DFT results

Compound; Space group; Method; Shear modulus G [GPa]; Tensile modulus [GPa]
AlPdSc; P-62m; r2SCAN; 35; 95
Ir5V3; Cmmm; PBE; 159.5; 405
RhScSe6Y2; P21/c; r2SCAN; 36; 92
BaHgSe2; Pnnm; r²SCAN+rVV10; 7; 19